Calculated properties

monoclinic CsKZrS3 (space group C2/c, monoclinic), Cr_Zr defect by r2SCAN+rVV10 with HSE06 band edges (remark: further charges may be stable) → zero phonon line (hole capture at charge -1) 1.75 eV, relaxation energy (hole capture at charge -1) 0.68 eV, mean phonon energy (hole capture at charge -1) 28 meV, lower bound on the Huang Rhys factor (hole capture at charge -1) 24.6, classical barrier to nonradiative capture (hole capture at charge -1) 0.42 eV, emission peak if radiative (hole capture at charge -1) 1.07 eV